Simulation summary

Crystal, Space group, Method, Result
Co, Pm3̄n, EAM (force field), unit cell volume 94.08 Å³; number of atoms in the cell 8
ordered Mg₀.₂Hg₀.₈S, P3m1, DFT (PBEsol), volume of the unit cell 497.3 Å³; number of atoms in the cell 20; volume per atom 24.86 Å³
InAl₃Sb₂As₂, Amm2, HSE06 hybrid DFT, unit cell volume (16 atoms) 437.2 Å³; volume per atom 27.33 Å³
SrPt5, P6/mmm, HSEsol, unit cell volume (Z = 1) 108.5 Å³; volume per atom 18.09 Å³